DFT results

When Ta4Ge3 [C2/m, no. 12] is calculated with revPBE, the cell volume V (Z = 2) is 254.9 Å³ and the volume per atom is 18.21 Å³.